When Ti2Ir2Co2CdGa (P-4m2) is calculated with vdW-DF-C09, the cell volume is 110.2 Å³ and the number of formula units Z is 1. We ran PET-OMat-S (machine-learned potential) on Ga₂NP (R3m) and found that its unit cell volume (hexagonal axes, 12 atoms) is 193.6 Å³. We ran PBE on ZrTi2TaVN5 (Imm2) and found that its volume of the unit cell is 205.6 Å³, its number of formula units Z is 2 and its volume per atom is 10.28 Å³. We ran PBE0 on BeHfF₆ (Fm3̄m) and found that its unit cell volume (Z = 4) is 421.4 Å³ and its volume per atom is 13.17 Å³. When Mg5S3SeTe (Imm2) is calculated with PET-OMAD-S (machine-learned potential), the cell volume is 503.0 Å³, the number of formula units Z is 2 and the volume per atom is 25.15 Å³. When Pd6AlBBi (P-6) is calculated with PBEsol, the unit cell volume is 132.0 Å³ and the number of atoms in the cell is 9. We ran r²SCAN on Pd₅Ag₄ (I4/mmm) and found that its cell volume V is 285.5 Å³ and its number of atoms in the cell is 18. We ran r²SCAN on YCu₂As₂ (P4/nmm) and found that its unit cell volume (Z = 2) is 174.3 Å³ and its volume per atom is 17.43 Å³. When Sc₃OsC₄ (Immm) is calculated with r²SCAN, the cell volume is 184.5 Å³ and the number of atoms in the cell is 16. We ran r²SCAN+U on Cs₃Na₂NpCl₉ (P3̄m1) and found that its volume of the unit cell is 483.4 Å³ and its number of atoms in the cell is 15. When YAuSi (P6̄m2) is calculated with r²SCAN, the cell volume V (3 atoms) is 62.34 Å³. When Li2Pt4ZnAl (P4/mmm) is calculated with r²SCAN, the unit cell volume (8 atoms) is 106.3 Å³.